Calculated properties

crystal & symmetry & method & result \\
\hline
SrYGa & Cmcm & r2SCAN meta-GGA & plasma energy ħω_p 2.13 eV; Fermi-surface rms average of v$_F$ 3.13 ×10⁵ m/s; electrical resistivity times electron MFP 39.4 ×10⁻¹⁶ Ω m²; lowest plasma frequency ω$_p$ 0.45 eV; max. plasma freq. 2.70 eV; figure of merit ρλ along the optimal transport axis 23.4 ×10⁻¹⁶ Ω m² \\
intermetallic MgZn$_2$In & P4/mmm & r2SCAN meta-GGA & plasma energy ħω_p 9.71 eV; Fermi-surface rms average of v$_F$ 14.8 ×10⁵ m/s; electrical resistivity times electron MFP 7.90 ×10⁻¹⁶ Ω m²; lowest plasma frequency ω$_p$ 9.48 eV; max. plasma freq. 10.15 eV; figure of merit ρλ along the optimal transport axis 7.29 ×10⁻¹⁶ Ω m² \\
intermetallic Sc$_2$Pd & Pnma & r2SCAN meta-GGA & plasma energy ħω_p 2.19 eV; Fermi-surface rms average of v$_F$ 1.89 ×10⁵ m/s; electrical resistivity times electron MFP 20.5 ×10⁻¹⁶ Ω m²; lowest plasma frequency ω$_p$ 1.60 eV; max. plasma freq. 2.71 eV; figure of merit ρλ along the optimal transport axis 14.2 ×10⁻¹⁶ Ω m² \\
intermetallic Ti$_7$Al & Fm$\bar{3}$m & r2SCAN meta-GGA & plasma energy ħω_p 3.19 eV; Fermi-surface rms average of v$_F$ 2.45 ×10⁵ m/s; electrical resistivity times electron MFP 12.9 ×10⁻¹⁶ Ω m²; current spin polarisation P 13 % \\
Y2Sn5 & Pmmn & r2SCAN meta-GGA & plasma energy ħω_p 4.52 eV; Fermi-surface rms average of v$_F$ 7.35 ×10⁵ m/s; electrical resistivity times electron MFP 19.2 ×10⁻¹⁶ Ω m²; lowest plasma frequency ω$_p$ 2.38 eV; max. plasma freq. 5.63 eV; figure of merit ρλ along the optimal transport axis 12.7 ×10⁻¹⁶ Ω m² \\
intermetallic Ni$_3$CuGa$_2$ & P$\bar{3}$m1 & r2SCAN meta-GGA & plasma energy ħω_p 5.60 eV; Fermi-surface rms average of v$_F$ 5.19 ×10⁵ m/s; electrical resistivity times electron MFP 8.70 ×10⁻¹⁶ Ω m²; lowest plasma frequency ω$_p$ 5.10 eV; max. plasma freq. 5.83 eV; figure of merit ρλ along the optimal transport axis 8.04 ×10⁻¹⁶ Ω m² \\
intermetallic SnBi$_3$ & Pmm2 & r2SCAN+rVV10 & plasma energy ħω_p 6.19 eV; Fermi-surface rms average of v$_F$ 10.8 ×10⁵ m/s; electrical resistivity times electron MFP 15.3 ×10⁻¹⁶ Ω m²; lowest plasma frequency ω$_p$ 4.28 eV; max. plasma freq. 8.38 eV; figure of merit ρλ along the optimal transport axis 9.68 ×10⁻¹⁶ Ω m² \\
intermetallic BaLaAl$_4$ & F$\bar{4}$3m & r2SCAN meta-GGA & plasma energy ħω_p 4.12 eV; Fermi-surface rms average of v$_F$ 5.87 ×10⁵ m/s; electrical resistivity times electron MFP 18.2 ×10⁻¹⁶ Ω m² \\